First-principles data

Calculations on a (010) surface slab of NiYb (≈10 Å thick, Ni → Cu substitution at the outermost Ni sites) with PBEsol yield a mean nearest-neighbour (NN) spacing of 2.596 Å, a vertical distance between the top and bottom atoms of 7.795 Å and a distance from a substituted site to the nearest host atom in the film of 2.388 Å.
Calculations on monoclinic ordered In$_2$Al$_{0.5}$Ga$_{2.5}$As$_4$Bi in C2, monoclinic (applied [010]–[100] shear of +2.25%) with r²SCAN yield a mean nearest-neighbour (NN) spacing of 2.539 Å, a shortest bond length from As to its first coordination sphere of 2.484 Å and a maximum distance from As to its first-shell neighbors of 2.647 Å.
Calculations on monoclinic Bi$_3$Fe$_2$Pd$_2$SbZr$_4$ in C2, monoclinic (keeping the Zr$_4$Fe$_2$Ni$_2$Bi$_3$Sb lattice) with HSE06 yield a mean nearest-neighbour (NN) spacing of 2.603 Å and an average Pd-site bond length (8 nearest neighbors) of 2.707 Å.
Calculations on tetragonal F$_5$GaIn$_2$ in I4mm, tetragonal (ε = +2% along [110], all other strain components zero) with r²SCAN+rVV10 yield a mean nearest-neighbour (NN) spacing of 2.018 Å, a shortest bond length from Ga to its first coordination sphere of 1.791 Å and a maximum distance from Ga to its first-shell neighbors of 1.873 Å.